## trigonal LiMnGaF6 [#163]
HSE results
calculated Eg (direct): 5.61 eV

## triclinic Mn2CrSe4 [#1]
HSE results
calculated Eg (direct): 0.35 eV

## tetragonal Sr3As2O [#127]
HSE results
calculated Eg (direct): 1.69 eV
calculated band gap with SOC: 1.22 eV

## FeCl3 [P312]
HSE results
calculated Eg (direct): 2.94 eV

## trigonal SrUVO6 [#149]
HSE results
calculated Eg (direct): 2.58 eV
calculated band gap with SOC: 2.49 eV

## monoclinic Ag2GaAlSe2S2 [#5]
HSE results
calculated Eg (direct): 2.31 eV
calculated band gap with SOC: 2.28 eV

## rhombohedral Rb8C2I3Br3 [#166]
HSE results
calculated Eg (direct): 3.57 eV

## NaBaSn [Imm2]
HSE results
calculated Eg (direct): 0.35 eV

## monoclinic NiTeI2 [#11]
r²SCAN+U+rVV10 results
calculated Eg (direct): 0.35 eV
calculated band gap with SOC: 0.25 eV

## cubic Ra2ZnMoO6 [#225]
HSE results
calculated Eg (direct): 3.66 eV
calculated band gap with SOC: 3.52 eV
calculated lowest direct energy gap with spin–orbit effects: 3.66 eV

## K6BrF5 [C2/m]
r²SCAN results
calculated Eg (direct): 5.75 eV

## ZnHfN2 [I-42d]
HSE results
calculated Eg (direct): 3.81 eV
calculated band gap with SOC: 3.24 eV
calculated lowest direct energy gap with spin–orbit effects: 3.67 eV

## tetragonal Cd2TeSe [#122]
HSE results
calculated Eg (direct): 1.46 eV
calculated band gap with SOC: 1.25 eV

## Zn3B7O13Cl boracite
HSE results
calculated Eg (direct): 6.74 eV
calculated band gap with SOC: 6.74 eV

## monoclinic Sc2GeTe4 [#12]
HSEsol results
calculated Eg (direct): 1.40 eV
D_calc: 5.57 g/cm^3
energy above the lowest-energy combination of other phases: 41 meV/atom

## triclinic C18H20MnN4O8 [#2]
r²SCAN+rVV10 results
calculated Eg (direct): 0.74 eV